Calculated properties

Task: estimate the revTPSS result for CrAl₇ (Fm-3m, No. 225).
Answer: magnetic moment 3.27 μB/formula unit